Computed values

## Mg2GaAl in C2/m
r2SCAN results
B_0: 57 GPa

## cubic MnGa₄ in Im3̄m
r2SCAN results
B_0: 89 GPa

## orthorhombic ZrCuSn in Pnma
r2SCAN results
B_0: 122 GPa

## Ti5TaIr2 in P-4m2
r2SCAN results
B_0: 190 GPa

## orthorhombic EuNi₅As₃ in Cmcm
r2SCAN results
B_0: 138 GPa

## monoclinic Ca₂TaMoO₆ in P2₁/c
r2SCAN results
B_0: 178 GPa

## orthorhombic SiC₂ in Pna2₁
r2SCAN results
B_0: 252 GPa

## tetragonal ordered Sn₀.₅Si₆.₅C in P4̄2m
GFN1-xTB (tight binding) results
B_0: 103 GPa

## rhombohedral KPtBi₂ in R3m
r2SCAN results
B_0: 33 GPa

## triclinic WHfTiO₆ in P1
PBEsol results
B_0: 34 GPa

## tetragonal CoNi₂OsRh₂IrPt₃ in P4mm
r2SCAN results
B_0: 264 GPa

## monoclinic HfTeSe in C2/m
r2SCAN+rVV10 results
B_0: 30 GPa

## tetragonal Y₂TiRh₄P₃ in P4̄m2
r2SCAN results
B_0: 171 GPa

## rhombohedral Ga₃Ir₄As₃Se₆ in R3̄
r2SCAN+rVV10 results
B_0: 121 GPa

## hexagonal Ba₂NiZnAs₂ in P6̄m2
PET-OMat-S (machine-learned potential) results
B_0: 43 GPa

## rhombohedral Sc₂MgC in R3̄m
r2SCAN results
B_0: 68 GPa